First-principles data

We ran r2SCAN+rVV10 with HSE06 band edges on Cl(S) in Ba3S2Se5Th (Imm2) and found that its unpaired-spin count for q = +1 is 0.00, its unpaired-spin count for q = 0 is 1 and its unpaired-spin count for q = -1 is 0.00.
We ran r2SCAN with HSE06 band edges on Ba(Mg) in monoclinic Ba2MgO7Si2 and found that its unpaired-spin count for q = +1 is 1 and its unpaired-spin count for q = 0 is 0.00.
When Nb(Zr) in Ge2K2O7Zr (C2/c) is calculated with r2SCAN with HSE06 band edges, the unpaired-spin count for q = +1 is 0.00, the unpaired-spin count for q = 0 is 1, the unpaired-spin count for q = -1 is 0.00 and the unpaired-spin count for q = -3 is 0.00.
When Se(P) in BaP10 (Cmc21) (4a position with (x, y, z) = (0, 0.19, 0.58)) is calculated with r2SCAN with HSE06 band edges, the unpaired-spin count for q = +1 is 0.00, the unpaired-spin count for q = 0 is 1 and the unpaired-spin count for q = -1 is 0.00.